At the HSE03+SOC level, Zr3Au2Ga in P4/mmm shows a volume of the conventional unit cell of 114.4 Å³, a number of atoms in the cell of 6 and a volume per atom of 19.06 Å³.
At the Stillinger-Weber (force field) level, Cd4S2SeTe in P3m1 shows a volume of the unit cell of 221.0 Å³, a number of atoms in the cell of 8 and a volume per atom of 27.62 Å³.
According to r2SCAN, ZnGe2As2 in I41/amd has a volume of the conventional unit cell (20 atoms) of 454.0 Å³.
According to r2SCAN, La4RuSi5O18 in Pm has a conventional cell volume of 402.6 Å³ and a number of formula units Z of 1.
According to rev-vdW-DF2, Hf4ZrTiS2Se10 in P1 has a volume of the unit cell of 430.3 Å³, a number of formula units Z of 1 and a volume per atom of 23.91 Å³.
According to LDA+U, CrCdGaF6 in P312 (remark: doubtful: it relaxed to a cell whose proportions differ from the given one's by over 8%) has a unit cell volume (9 atoms) of 130.2 Å³.
According to r2SCAN, TaMo3 in P4/mmm has a unit cell volume of 64.61 Å³ and a number of atoms in the cell of 4.
At the r2SCAN+D3(BJ) level, 1T-TaS2 in P-3m1 shows a cell volume of 58.03 Å³ and a number of atoms in the cell of 3.
According to PBE, Y8CrIn3 in P63mc has a conventional cell volume of 672.0 Å³ and a number of atoms in the cell of 24.
At the PBEsol level, V2PdAuS4 in P-3m1 shows a cell volume V of 126.4 Å³, a number of formula units Z of 1 and a volume per atom of 15.81 Å³.
At the SevenNet-l3i5+D3(BJ) (machine-learned potential) level, C7H3F2Bi in P21/m shows a unit-cell volume of 320.3 Å³, a number of formula units Z of 2 and a volume per atom of 12.32 Å³.
According to r2SCAN, CaPtAl in Pnma has a cell volume of 238.2 Å³ and a number of atoms in the cell of 12.
According to SevenNet-l3i5 (machine-learned potential), PrFe2GaPb in I4mm (remark: not the ground state) has a cell volume V (Z = 2) of 201.2 Å³.
According to rev-vdW-DF2, Cs3ReO4 in I-42m has a volume of the conventional unit cell (Z = 2) of 377.1 Å³.
At the r2SCAN level, CaCu4O3 in I4/mmm shows a unit cell volume of 183.7 Å³ and a number of formula units Z of 2.
At the HSE06 level, Li2Cr3TiO8 in C2/m shows a cell volume V of 281.4 Å³, a number of atoms in the cell of 28 and a volume per atom of 10.05 Å³.